First-principles data

crystal, space group, theory, field gradient Vzz (Y) [×10²¹ V/m²], field gradient's asymmetry (Y), field gradient Vzz (Ga) [×10²¹ V/m²], field gradient's asymmetry (Ga), quadrupole coupling size (Ga) [MHz], highest NQR line (Ga) [MHz]
Ba2YGaO5, P21/c, DFT (r2SCAN), 9.41, 0.28, -3.39, 0.71, 14.0, 7.58